Simulation summary

compound, symmetry, method, remark, result
CsSr₂LaRu₈As₈, P4/mmm, DFT (r2SCAN), -, unit cell volume (20 atoms) 417.8 Å³; volume per atom 20.89 Å³
Mn₂HgS₂Te, I-4m2, DFT (PBEsol), not the ground state, unit cell volume (12 atoms) 301.8 Å³
Ca3Mg5Si8O24, P1, DFT (r2SCAN), -, unit cell volume (Z = 1) 436.4 Å³
BaCaLi₂P₂, P-3m1, r²SCAN-L, -, unit cell volume (6 atoms) 130.5 Å³
Mg₃CdHf₄Pd₆, Pm, rVV10, -, unit cell volume 272.2 Å³; number of formula units Z 1
HoCoC₂, Amm2, DFT (r2SCAN), -, unit cell volume 93.52 Å³; number of atoms in the cell 8
Ra₂MnTaO₆, I4/mmm, r²SCAN+U, -, unit cell volume (20 atoms) 283.0 Å³
rhombohedral perovskite LaMnO₃, -, DFT (PBEsol), -, unit cell volume (hexagonal axes) 345.2 Å³; number of atoms in the cell 30
GeS₂, P4₁2₁2, OFR2, -, unit cell volume 276.9 Å³; number of formula units Z 4
CsBiTe₂, R3m, PET-OMat-S+D3(BJ) (machine-learned potential), -, "unit cell volume (hexagonal axes, Z = 3) 480.9 Å³; volume per atom 40.07 Å³"
HfTiV₂Si₄, Pmmm, DFT (PBEsol), -, unit cell volume 112.5 Å³; number of formula units Z 1; volume per atom 14.06 Å³
CuGeBi2, I-42d, DFT (PBEsol), -, unit cell volume (Z = 4) 466.5 Å³